Q: What does r2SCAN+rVV10 give for amorphous Si-Sr-Ca-O (cation ratio Si:Sr:Ca = 52:35:13) (remark: a learned potential made the glass)?
A: The mass density ρm is 3.375 g/cm^3, the E-modulus is 70.948 GPa, the ⟨CN_cation⟩ is 5.258, the average bond length is 2.176 Å and the formation energy is -3.200 eV atom⁻¹.